{"formula": "YIrGe₂", "sg": "No. 71", "case": "electrons as charge carriers", "xc": "HSE06+SOC", "Seebeck coefficient at 900 K and a carrier concentration of 1e+18 cm⁻³ [μV K⁻¹]": -12, "Seebeck coefficient at 900 K and a carrier concentration of 1e+19 cm⁻³ [μV K⁻¹]": -12, "Seebeck coefficient at 900 K and a carrier concentration of 1e+20 cm⁻³ [μV K⁻¹]": -12, "Seebeck coefficient at 900 K and a carrier concentration of 1e+21 cm⁻³ [μV K⁻¹]": -10}
{"formula": "K₂SnSi₆O₁₅", "sg": "No. 2", "xc": "r²SCAN", "Vzz(K) [×10²¹ V/m²]": -1.29, "EFG asymmetry (K)": 0.90, "K quadrupolar coupling magnitude [MHz]": 1.88, "highest K NQR frequency [MHz]": 1.06, "Vzz(Sn) [×10²¹ V/m²]": 2.69, "EFG asymmetry (Sn)": 0.04}
{"formula": "MnPd₃Zn₁₂", "sg": "No. 123", "xc": "PBEsol", "max. atomic moment [μ_B]": 2.74, "volume magnetization μ0M [T]": 0.14, "magnitude of the spin polarization at the Fermi level [%]": 4, "FM stabilisation energy against the most favourable competing order [meV per magnetic atom]": 14}
{"formula": "CaPd₈Zn₄", "sg": "No. 139", "xc": "r²SCAN", "DOS(EF) [per eV per atom]": 0.31}
{"formula": "RbNa3Ga4Se6", "sg": "C2/m", "xc": "r2SCAN+rVV10 shifted to the HSE06 gap", "long-wavelength refractive index": 2.41, "high-frequency dielectric constant ε∞": 5.82, "optical constant n at 589 nm": 2.65, "optical anisotropy Δn in the long-wavelength limit": 0.086, "double refraction for 589 nm light": 0.103, "direct-transition absorption onset at α = 1 × 10⁴ cm⁻¹ [eV]": 2.25}
{"formula": "Nb6RhNi", "sg": "Pm-3", "xc": "PBEsol", "remark": "without LO-TO splitting", "top zone-centre optical mode [cm⁻¹]": 293}
{"formula": "AgInTeS", "sg": "No. 9", "case": "hole carriers", "xc": "r2SCAN+SOC", "remark": "The undoped crystal's own electrons and holes change the coefficient by 10 μV/K or more up to 10¹⁹ per cm³ at 900 K, and the second set's often at heavier doping and lower temperature too. Those values, of which some even have their sign reversed, hang on the gap, and on giving electrons and holes the same relaxation time. r2SCAN usually makes a gap too narrow. HSE06 gives these bands a gap of 1.09 eV", "peak relaxation-time-normalized power factor at 300 K with S at least 100 μV K⁻¹ in absolute value [×10¹⁰ W/(m K² s)]": 6.3}
{"formula": "Ti₂Te₃S", "sg": "No. 6", "xc": "r2SCAN+rVV10", "remark": "metallic, and in good metals electrons carry most of the heat", "Pugh's ratio B/G": 1.51, "longitudinal wave velocity [km s⁻¹]": 3.16, "vt [km s⁻¹]": 1.87, "average sound speed v_avg [km s⁻¹]": 2.07, "θ_Debye [K]": 209, "amorphous limit of the lattice thermal conductivity [W m-1 K-1]": 0.44}
{"formula": "HfFeRuGe", "sg": "F-43m", "xc": "HSE06", "calculated direct band gap [eV]": 1.30, "calculated energy gap including spin-orbit interaction [eV]": 1.24, "calculated Eg^dir (with SOC) [eV]": 1.28}
{"formula": "Nb₂Pd (1 0 0) surface", "sg": "No. 69", "case": "slab thickness = 9.0 Å", "xc": "vdW-DF2", "DOS within ~0.2 eV of EF [states/eV per atom]": 1.134}
{"formula": "V₆MnFe", "sg": "No. 123", "xc": "r²SCAN", "bulk modulus K [GPa]": 130}
{"formula": "amorphous W₇₁Al₂₉", "xc": "r²SCAN", "remark": "a learned potential made the glass", "material density [g/cm³]": 14.415, "⟨CN⟩": 12.447, "mean bond length [Å]": 2.831, "energy of formation [eV per atom]": 0.240}
{"formula": "WMo₂AlN₄", "sg": "No. 156", "case": "point defect V_Mo× (site 1 of 2), 32-site supercell", "xc": "r2SCAN+SOC", "DOS within ~0.4 eV of EF [states/eV per atom]": 0.401}
{"formula": "CsMgScSe₃", "sg": "No. 63", "xc": "r²SCAN", "D_calc [g/cm³]": 4.11, "energy relative to competing phases [meV per atom]": 26, "cohesive energy (E_coh) [eV per atom]": 4.05}
{"formula": "ScZrPd₂", "sg": "No. 225", "xc": "r²SCAN", "Re(ε) at 633 nm": -7.1, "imaginary relative permittivity (2nk) at 633 nm": 8.6}
{"formula": "Li₃SrMnN₃", "sg": "No. 148", "xc": "r²SCAN", "bulk modulus K [GPa]": 87}
{"formula": "La4Cu2O", "sg": "I4/mmm", "xc": "HSEsol", "DOS within ~0.4 eV of EF [states/eV per atom]": 0.651}
{"formula": "TiSe₂", "sg": "No. 166", "xc": "r2SCAN+rVV10", "heat of formation [eV per atom]": -1.3}
{"formula": "NbO2I", "sg": "Pnma", "xc": "HSE06", "calculated energy band gap of an isolated layer [eV]": 1.73}
{"formula": "Ba2CaIn2As4", "sg": "C2/m", "xc": "HSE06+SOC", "intrinsic Seebeck coefficient along the direction of highest electrical conductivity at 600 K [μV K⁻¹]": -701, "intrinsic Seebeck coefficient along the direction of highest electrical conductivity at 900 K [μV K⁻¹]": -519, "intrinsic Seebeck coefficient along the second most conductive axis at 600 K [μV K⁻¹]": 303, "intrinsic Seebeck coefficient along the second most conductive axis at 900 K [μV K⁻¹]": 321, "S (undoped, third-best conducting axis, 600 K) [μV K⁻¹]": -315, "S (undoped, third-best conducting axis, 900 K) [μV K⁻¹]": -266}
{"formula": "YMgSi", "sg": "No. 189", "xc": "r²SCAN", "Re(ε) at 633 nm": 12, "imaginary relative permittivity (2nk) at 633 nm": 19}
{"formula": "Tl₄Er₃ScS₈", "sg": "No. 166", "xc": "r2SCAN+rVV10", "average net Bader charge per Tl atom [e]": 0.62, "average net Bader charge per Er atom [e]": 1.95, "average net Bader charge per Sc atom [e]": 1.88, "average net Bader charge per S atom [e]": -1.28}
{"formula": "C₃H₅N₃S", "sg": "No. 14", "xc": "r2SCAN+rVV10", "heat of formation [eV per atom]": 0.0}
{"formula": "LaCrOS₂", "sg": "No. 62", "xc": "Boltzmann equation in r2SCAN", "remark": "without scattering by spins", "lattice thermal conductivity anisotropy ratio κ_max/κ_min at 300 K (BTE, r2SCAN)": 2.89, "smallest eigenvalue of the κL tensor at 300 K (r2SCAN-BTE) [W m-1 K-1]": 4.11, "average lattice thermal conductivity at 300 K (r2SCAN) [W m-1 K-1]": 7}